Simulation summary

[r²SCAN+U] Mn4Nb2O9 (P-3c1): crystal density = 5.20 g/cm³, decomposition energy (negative if stable) = -29 meV per atom [experiment: density 5.19 g/cm³ (298 K, X-ray density)]
[r²SCAN] Sc₉B (No. 166): crystal density = 3.06 g/cm³, decomposition energy (negative if stable) = 9 meV per atom, cohesive energy = 4.37 eV atom⁻¹, DOS(EF) = 0.75 per eV per atom
[r²SCAN] Ga₂Ag₅ (No. 15): crystal density = 9.51 g/cm³, decomposition energy (negative if stable) = 23 meV per atom, cohesive energy = 2.85 eV atom⁻¹, DOS(EF) = 0.26 per eV per atom
[r²SCAN] AlCdGe₃Si₃AsS (No. 160): crystal density = 4.08 g/cm³, decomposition energy (negative if stable) = 29 meV per atom, cohesive energy = 3.87 eV atom⁻¹, DOS(EF) = 0.05 per eV per atom
[r²SCAN] Co5Ni2Ga (Amm2): crystal density = 9.11 g/cm³
[r²SCAN+U] Ti₂MnZnO₆ (No. 146): crystal density = 4.88 g/cm³, decomposition energy (negative if stable) = 9 meV per atom
[r²SCAN] lithium indium oxide (No. 141): crystal density = 5.86 g/cm³, decomposition energy (negative if stable) = -42 meV per atom, cohesive energy = 4.36 eV atom⁻¹
[r²SCAN+rVV10] amorphous germanium-selenium-sulfur (16 at.% Ge, 57 at.% Se and 27 at.% S) (remark: a learned potential made the glass): mass per unit volume = 3.629 g/cm³, modulus of elasticity = 12.195 GPa, mean coordination = 2.320, average nearest-neighbor bond length = 2.304 angstrom, ΔE_form = -0.068 eV atom⁻¹